First-principles data

formula, symmetry, case, method, remark, result
LaRu2GeP, I4mm, -, r²SCAN, -, dip position in the reflection spectrum 390 nm; reflectivity at the dip 39 %
InAuBa2Te5, Cmc21, -, r2SCAN+rVV10, -, dNN(In–Te) 2.78 Å; dNN(Au–Te) 2.84 Å; shortest Te–Te distance 2.98 Å; dNN(Ba–Te) 3.45 Å
AuCu3Hf2, P4mm, -, r²SCAN, -, worst-axis ρ0λ 34.2 ×10⁻¹⁶ Ω m²; spin polarization P of the electric current -8 %
GaIn2Sc4N7, R3m, -, r²SCAN, -, electron effective mass 0.48 m_e
RbCaH2F, P4/mmm, -, r2SCAN+D4, -, static relative permittivity 10
Ga2CuCa, R-3m, -, r²SCAN, -, DOS at the Fermi level 0.36 per eV per atom
C34H26Co2N8O10, P-1, -, r2SCAN+rVV10, -, hull distance 210 meV atom⁻¹; E_coh 5.26 eV/atom; density ρ 1.65 g cm⁻³
antifluorite SnMg2, -, negative charge carriers (e⁻), HSE06 + spin-orbit coupling, -, absolute Seebeck coefficient S(T = 600 K) at doping level N = 1e+18 cm⁻³ -49 μV K⁻¹; absolute Seebeck coefficient S(T = 600 K) at doping level N = 1e+19 cm⁻³ -87 μV K⁻¹; absolute Seebeck coefficient S(T = 600 K) at doping level N = 1e+20 cm⁻³ -154 μV K⁻¹; absolute Seebeck coefficient S(T = 600 K) at doping level N = 1e+21 cm⁻³ -76 μV K⁻¹
YPb3 on AlN(10-10), -, -, r2SCAN with HSE06 band edges, this method failed its lab check, barrier height ΦBn 2.32 eV; barrier height ΦBp 3.29 eV
USiPO, Pmc21, -, r²SCAN, -, hull distance 436 meV atom⁻¹; E_coh 5.46 eV/atom; density ρ 6.74 g cm⁻³; ΔEf with SOC -1.355 eV/atom
RbCuGa2Br8, P-3, -, r2SCAN+rVV10, -, energy offset between the first and second valence bands 0.00 eV
AgLi4Ge, Cmcm, -, r²SCAN, -, EFG tensor eigenvalue Vzz for Ag -7.24 ×10²¹ V/m²; quadrupole asymmetry parameter for silver 0.59; EFG tensor eigenvalue Vzz for Ge 6.57 ×10²¹ V/m²; quadrupole asymmetry parameter for germanium 0.26; magnitude of CQ(Ge) 31.1 MHz; max. NQR freq. (Ge) 5.16 MHz